Compound; Space group; Theory; Total magnetic moment per atom [μB/atom]
Co2Si3; Pcca; r2SCAN meta-GGA; 0.00
Mn5B3; I4/mcm; r2SCAN meta-GGA; 1.08